Simulation summary

Formula	Symmetry	Functional	Remark	Result
rubidium cyanate	Ima2	r2SCAN	-	unit-cell volume 290.6 Å³; number of atoms in the cell 16
ZrSnSe4	Imm2	rVV10	-	unit-cell volume (12 atoms) 326.3 Å³; volume per atom 27.19 Å³
CuInAl3GaSe8	R3m	r2SCAN	-	cell volume (hexagonal axes, Z = 3) 923.1 Å³
TaW2Mo	F-43m	PET-OMAD-S (machine-learned potential)	-	volume of the conventional unit cell 255.8 Å³; number of formula units Z 4
PdCuSb4	P4/mmm	r2SCAN	-	volume of the unit cell (Z = 1) 142.7 Å³
alpha-NiS	P63/mmc	LDA	-	unit cell volume 49.85 Å³; number of atoms in the cell 4
CsPb26Se26Br	Fm-3m	r2SCAN	-	volume of the unit cell (216 atoms) 6497 Å³
antimony(III) oxide	Iba2	r2SCAN	-	unit cell volume (Z = 4) 348.4 Å³; volume per atom 17.42 Å³
ReTeSe	F-43m	r2SCAN+rVV10	-	cell volume 1071 Å³; number of atoms in the cell 48
RhVO4H	P2/m	r2SCAN	-	unit cell volume 61.88 Å³; number of atoms in the cell 7; volume per atom 8.840 Å³
C4H9NO2Se	P-1	rVV10	doubtful: the cell isn't fully relaxed	cell volume (34 atoms) 305.5 Å³
Ce2Ir3Ge5	Ibam	r2SCAN	-	cell volume V 740.8 Å³; number of formula units Z 4
Cd2Zn2PbGeO8	Pmm2	r2SCAN	-	volume of the unit cell (Z = 1) 176.1 Å³; volume per atom 12.58 Å³
V2WSi6	C222	r2SCAN	-	unit cell volume 230.6 Å³; number of atoms in the cell 18
Ag4Pd4Au2Po4Te7	P-3m1	r2SCAN+rVV10	-	cell volume (21 atoms) 516.6 Å³
SnSiGe2	Fmm2	PBEsol	-	conventional cell volume (16 atoms) 420.4 Å³